- GdAl2Si2 in P-3m1: DFT-PBE magnetic moment 7.01 μB per formula unit
- Ba2SbO4 in C2/m: DFT-r2SCAN total spin moment 0.00 μB/formula unit
- tetragonal BaGeP2 in I-42d: HSE06+D3 net magnetic moment 0.00 μB/formula unit
- triclinic Bi25FeO39 in P1: r2SCAN+U (remark: the magnetic order is undecided) total spin moment 5.00 μB/formula unit